Calculated properties

Task: estimate the HSE06 result for tetragonal germanium phosphide.
Answer: unit cell volume (Z = 2) 70.69 Å³ and volume per atom 17.67 Å³

Task: estimate the SevenNet-l3i5+D3(BJ) (machine-learned potential) result for rhombohedral Cd₃Hg₂S₅ [R3m, no. 160].
Answer: unit cell volume (hexagonal axes) 768.1 Å³ and number of formula units Z 3

Q: What does r2SCAN give for MgSn2O5 [Cmcm]?
A: The unit cell volume (32 atoms) is 416.5 Å³.

Q: What does r2SCAN give for monoclinic MgZnCdSe₂Te [Cm, no. 8]?
A: The unit cell volume is 672.4 Å³, the number of formula units Z is 4 and the volume per atom is 28.02 Å³.

Task: estimate the MACE-MPA-0 (machine-learned potential) result for cubic cobalt monogermanide [F-43m, no. 216].
Answer: unit cell volume (Z = 4) 150.6 Å³

Q: What does PBEsol give for tetragonal ordered In₀.₅Ga₀.₅Bi [I-42d, no. 122]?
A: The unit cell volume is 554.8 Å³, the number of atoms in the cell is 16 and the volume per atom is 34.68 Å³.

Task: estimate the SevenNet-l3i5 (machine-learned potential) result for monoclinic Rb₂PdHg₂Cl₈ [C2/m, no. 12].
Answer: unit cell volume 814.2 Å³ and number of atoms in the cell 26

Q: What does PBEsol give for orthorhombic ScRh₅Al₇ [Imm2, no. 44]?
A: The unit cell volume is 392.9 Å³ and the number of atoms in the cell is 26.

Q: What does r2SCAN+rVV10 give for triclinic CuCoIn₂Se₅ [P1, no. 1]?
A: The unit cell volume is 1673 Å³ and the number of atoms in the cell is 72.

Q: What does r2SCAN+U give for CoGaNbO6 [P2/c]?
A: The unit cell volume (72 atoms) is 763.2 Å³.

Task: estimate the PBEsol result for orthorhombic AlW₂ [Fmmm, no. 69].
Answer: unit cell volume 183.9 Å³ and number of atoms in the cell 12

Q: What does r2SCAN give for Ba12Ga6Al [C2/m]?
A: The unit cell volume (152 atoms) is 6579 Å³.

Task: estimate the r2SCAN result for monoclinic Sr₃NF₃ [P2₁/m, no. 11].
Answer: unit cell volume 260.3 Å³, number of formula units Z 2 and volume per atom 18.59 Å³

Task: estimate the PBEsol result for rhombohedral ScZnAlO₄ [R3m, no. 160].
Answer: unit cell volume (hexagonal axes, 21 atoms) 225.7 Å³ and volume per atom 10.75 Å³

Q: What does r2SCAN+D3(BJ) give for monoclinic Y₆Si₂CI₆ [C2/m, no. 12]?
A: The unit cell volume is 917.2 Å³ and the number of formula units Z is 2.

Q: What does HSE06 give for rhombohedral LiBi₂SbO₆ [R3, no. 146]?
A: The unit cell volume (hexagonal axes, Z = 3) is 407.4 Å³.